{"formula": "Y₂RuNiZn", "sg": "Imm2, orthorhombic", "case": "(001) in-plane biaxial strain of -2%", "xc": "mBEEF", "near-Fermi-level density of states (DOS, window half-width ≈ 0.2 eV) [states/eV per atom]": 0.571}